First-principles data

According to DFT (r2SCAN), CeUN2H (P4/nmm) has a magnetic moment per atom of 0.55 μB per atom. At the DFT (r2SCAN) level, Ba2CaCu3F14 (C2/c) shows a magnetic moment per atom of 0.00 μB per atom.